Crystal	Space group	Functional	Result
Sr2YRh9	R-3m	DFT-r2SCAN	C11 220 GPa; C12 115 GPa; C13 91.9 GPa; C33 248 GPa; C44 42.4 GPa; C14 15.1 GPa
Zr8Rh3Cu	P4/mmm	DFT-r2SCAN	C11 204 GPa; C12 104 GPa; C13 101 GPa; C33 176 GPa; C44 61.6 GPa; C66 46.7 GPa
CsRb3Ag2As2	Pm	r2SCAN+rVV10	C46 5.8 GPa
Pt3GaSi2	P2_1/m	DFT-r2SCAN	C44 63.7 GPa; C55 45.1 GPa; C66 86.5 GPa; C15 40.8 GPa; C25 -3.6 GPa; C35 -4.0 GPa
CrSbO5	C2/c	r2SCAN+U	C46 6.7 GPa
La3Ag2Au4	C2/m	DFT-r2SCAN	C44 15.5 GPa; C55 22.0 GPa; C66 15.8 GPa; C15 -14.3 GPa; C25 -28.5 GPa; C35 -14.2 GPa
Ba2Y3Te6	C2/m	r2SCAN+rVV10	C46 12.5 GPa
BaRuF6	P-1	DFT-r2SCAN	C24 2.5 GPa; C25 7.7 GPa; C26 -0.2 GPa; C34 3.0 GPa; C35 1.2 GPa; C36 2.7 GPa
CoNiAs2	P-3m1	DFT-r2SCAN	C11 229 GPa; C12 124 GPa; C13 104 GPa; C33 250 GPa; C44 77.2 GPa; C14 0.5 GPa
BaAgAuF6	C2	DFT-r2SCAN	C44 0.2 GPa; C55 11.6 GPa; C66 2.4 GPa; C15 1.8 GPa; C25 1.4 GPa; C35 0.1 GPa
ZnVMoO4	C2/c	r2SCAN+U	C11 251 GPa; C12 151 GPa; C13 139 GPa; C22 265 GPa; C23 141 GPa; C33 234 GPa
SrMnGe2	P2_1/m	DFT-r2SCAN	C11 101 GPa; C12 31.1 GPa; C13 24.9 GPa; C22 83.8 GPa; C23 48.8 GPa; C33 98.6 GPa